formula, space group, theory, remark, result
ZrTa5, No. 10, r2SCAN meta-GGA, -, cell volume (Z = 1) 112.6 Å³
B2 YIr, No. 221, LAK, -, volume of the unit cell (Z = 1) 41.49 Å³
InAl3B2Sb6, No. 156, PET-OMat-S (machine-learned potential), -, cell volume V 323.8 Å³; number of atoms in the cell 12
Cs2KRbS6, No. 8, GGA-PBEsol, -, unit-cell volume 605.4 Å³; number of atoms in the cell 20; volume per atom 30.27 Å³
Cd4HgO5, I4/m, GGA-PBEsol, -, unit-cell volume 265.9 Å³; number of atoms in the cell 20
Cr2CoRu, No. 47, r2SCAN meta-GGA, -, unit-cell volume 51.20 Å³; number of formula units Z 1
BaAs2S4, No. 9, r2SCAN+rVV10, -, volume of the unit cell (Z = 4) 753.8 Å³; volume per atom 26.92 Å³
LuScZnIn, No. 139, r2SCAN+SOC, -, cell volume (16 atoms) 342.6 Å³
alpha-tantalum hemicarbide, No. 164, optB88-vdW, -, conventional cell volume (Z = 1) 41.79 Å³
Cs2Rb2TeSSe4, No. 8, HSE06 hybrid DFT, -, unit-cell volume (20 atoms) 767.3 Å³; volume per atom 38.36 Å³
Mn2Ni2Al7, No. 12, BEEF-vdW, "doubtful: the cells may be in different spin or electronic states, so their differences needn't come from the stated change", unit cell volume (Z = 2) 300.6 Å³
Ti3Cu, P4/mmm, PET-OMAD-S (machine-learned potential), -, cell volume 60.76 Å³; number of formula units Z 1; volume per atom 15.19 Å³
ordered Zn0.25Cd0.75S, No. 215, AM05, -, volume of the conventional unit cell (8 atoms) 189.4 Å³; volume per atom 23.68 Å³
CuBC4N4 (copper(I) tetracyanoborate), No. 215, MACE-MPA-0 (machine-learned potential), -, volume of the unit cell 154.5 Å³; number of atoms in the cell 10
α-Zn3P2, P42/nmc, MACE-MPA-0 (machine-learned potential), -, unit cell volume 758.4 Å³; number of atoms in the cell 40
BaSrRu2O6, P4/mmm, SevenNet-l3i5 (machine-learned potential), -, unit cell volume 130.3 Å³; number of formula units Z 1
Mg3Zr, No. 123, rSCAN, -, conventional cell volume (Z = 1) 88.23 Å³; volume per atom 22.06 Å³
IrNi6Cu2Ag3, Immm, GGA-PBEsol, -, volume of the conventional unit cell (Z = 2) 297.9 Å³; volume per atom 12.41 Å³
SnSiO4, No. 51, rigid-ion Morse (force field), -, unit cell volume 268.7 Å³; number of formula units Z 2
Ca3ZnN2O, No. 123, PET-OMAD-S (machine-learned potential), -, conventional cell volume (Z = 1) 104.7 Å³
AuGaSe2, No. 160, GGA-PBE, -, "cell volume (hexagonal axes, 12 atoms) 318.7 Å³"
HfTiS2Se2, No. 6, PBE+D3(BJ), -, conventional cell volume (6 atoms) 127.5 Å³; volume per atom 21.25 Å³
HfZr3P4, Pm-3m, PET-OMAD-S (machine-learned potential), -, cell volume V (8 atoms) 142.3 Å³
Hf4ZnAlC2, P-6m2, SevenNet-0 (machine-learned potential), -, unit cell volume (8 atoms) 134.4 Å³; volume per atom 16.80 Å³